DFT results

compound, symmetry, theory, formation enthalpy [eV/atom], experimental value
BeLi₂F₄, #63, r2SCAN, -3.3, BeLi2F4 (R-3): formation enthalpy = -544.25 kcal/mol (298 K)
Al₂GaN₃, #156, r2SCAN, -1.3, -
CdTiB₂O₆, #148, r2SCAN, -2.6, -
BiSbSeS₂, #156, r2SCAN+D4, -0.3, -
AuCoSe₂Br₄, #15, r2SCAN+rVV10, -0.3, -
V₂NaF₆, #7, r2SCAN+U, -3.1, -
Bi₈Te₃, #166, rev-vdW-DF2, -0.1, -
GaNaSe₂, #122, PBE, -0.9, -
CsK3H4, Pm-3m, PET-OMAD-S (machine-learned potential), -0.2, -
AlF₃, #182, r2SCAN, -3.8, AlF3 (R-3c): formation enthalpy = -1510 kJ/mol (298 K)
TiTa₂C₃, #139, PBEsol, -0.8, -
NbLi₃S₄, #215, r2SCAN+rVV10, -1.3, -